Computed values

Sr₂CaZn₉ (space group R-3m); r2SCAN meta-GGA; colour parameter L*: 88; a*: 2; yellowness (b*): 11; C*ab: 11
Os (10-10) (P6₃/mmc)/Ba₂SnO₄ (001) (I4/mmm); r2SCAN+rVV10; shortest interatomic distance across the interface: 2.17 Å; interface dipole potential step ΔV: 4.05 eV
TaPd6Au5 (space group Cmmm); r2SCAN meta-GGA; unscreened Drude plasma energy: 4.22 eV; minimum unscreened ħω_p over polarizations: 3.89 eV; lowest plasmon frequency: 22.60 eV; Q_LSP (−ε′/ε″) at 633 nm: 0.06; absorptance averaged over the solar spectrum in the opaque limit: 37 %; luminous transmittance T_lum for a 10 nm thin film: 15 %
Ba₆Pt₂AsI₃ (space group C2/m); r2SCAN+rVV10; density of states at the Fermi level: 0.67 per eV per atom
Ni₁₅Ti₄O₂₄ (space group P-3m1); r2SCAN+U shifted to the HSE06 gap; static refractive index n(0): 2.19; electronic part of the relative permittivity (εel): 4.82; index of refraction n for 589 nm light: 2.28; birefringence Δn at long wavelengths: 0.001; birefringence at a wavelength of 589 nm: 0.004; Abbe value: 16
Li₅CrCl₈ (space group Cmmm); r2SCAN+U; shear modulus: 16.5 GPa; elastic modulus (E): 40.8 GPa; Poisson's ratio σ: 0.24; mass density: 2.31 g/cm^3; bulk modulus: 25.7 GPa; universal anisotropy index (5G_V/GR + KV/KR − 6): 0.21
Mn₅GePo₃ (space group P4/nmm); HSE06 hybrid DFT; calculated direct gap Eg^dir: 1.10 eV
CuCdGaS₃ (space group Cm); DD-RSH-CAM with spin-orbit coupling; calculated bandgap energy: 2.03 eV
La₂Rh₃NiAs₄ (space group P-4m2), substitutional germanium on the arsenic site (site 3 of 3), 6.25% Ge; r2SCAN meta-GGA (remark: doubtful: the cells may differ in a second way, such as a distortion that only some of them made, so their differences needn't come from the stated change); avg. dopant–NN distance (5 neighbors): 2.483 Å
Ba₃SnO (111) (Pm-3m)/BN (0001) (P6₃/mmc); r2SCAN+rVV10 (remark: this method failed a lab check: work of separation); work per unit area to separate the interface into two free surfaces: 0.595 J m-2
Ca₂Cu₃Si (space group R-3m), on the lattice of Ca2Ir3Si; DFT (PBEsol); DOS within ~0.2 eV of EF: 0.396 states/eV per atom; direction-averaged Drude plasma frequency: 4.850 eV; free-carrier plasma energy in the ab plane: 4.327 eV; c-axis Drude plasma frequency: 5.753 eV; directionally averaged resistivity–mean free path product: 14.61 10⁻¹⁶ Ω m²; in-plane ρ0 × λ (⊥ c): 17.00 10⁻¹⁶ Ω m²
half-Heusler ZrNiSn (space group F-43m); r2SCAN with spin–orbit coupling; valence-band ΔSO: 0.021 eV; magnitude of the valence-band spin splitting: 0.00 meV; conduction-band spin splitting: 0.00 meV; k-linear conduction-band spin-splitting coefficient: 0.16 eV Å